Crystal; Space group; Functional; Result; measured
body-centered cubic potassium; -; PBE+D3(BJ); "density of electronic states g(E) within roughly 0.2 eV on either side of the Fermi level 0.734 states/eV per atom; average v_F 8.373 10⁵ m/s; intraband plasma frequency ω_p (isotropic average) 4.224 eV; bulk resistivity × MFP, directional mean 21.82 10⁻¹⁶ Ω m²"; plasma energy = 3.72 eV (bcc, optical)
K2PtS; No. 63; DFT-HSE06; theoretical smallest direct gap 0.35 eV; -